Computed values

crystal & space group & method & unit-cell volume (Z = 1) [Å³] \\
\hline
RuNi3CuAl5 & P4mm & PBEsol & 123.0 \\